r2SCAN+U run on trigonal RbBaPuBr₆ (#163) finished: distance to the convex hull = 44 meV atom⁻¹, ρ = 4.01 g/cm³